Calculated properties

| Crystal | Space group | Method | Result |
|---|---|---|---|
| Zr2Br5Cl3 | P1 | PBE+D3(BJ) | volume of the unit cell 308.1 Å³; number of formula units Z 1 |
| InB$_{3}$SbAs$_{3}$ | P1 | LC-ωPBE | volume of the unit cell (16 atoms) 275.8 Å³ |
| Ti$_{3}$VO$_{8}$ | C222 | r2SCAN+U | volume of the unit cell (Z = 2) 275.0 Å³ |
| Ge$_{4}$S$_{7}$Se | P3m1 | MACE-MPA-0+D3(BJ) (machine-learned potential) | volume of the unit cell 242.4 Å³; number of formula units Z 1 |
| HfGeO4 | Cmmm | DFT-PBEsol | volume of the unit cell (Z = 2) 131.1 Å³; volume per atom 10.92 Å³ |
| MnZnSe2 | P3m1 | DFT-PBEsol | volume of the unit cell (4 atoms) 93.96 Å³; volume per atom 23.49 Å³ |
| Gd4O4SeS | C2/m | DFT-HSE06 | volume of the unit cell (Z = 2) 352.2 Å³ |
| HgCd | P4/mmm | DFT-r2SCAN | volume of the unit cell 46.28 Å³; number of formula units Z 1 |